DFT results

| Crystal | Symmetry | Method | Mean free path of electrons at 300 K [nm] |
|---|---|---|---|
| orthorhombic Zr₃N₂ | Immm, orthorhombic | phonons alone in PBEsol, at 300 K | 6.4 |